compound	theory	volume of the unit cell (Z = 4) [Å³]
antifluorite sodium monoxide	DFT (LDA)	159.7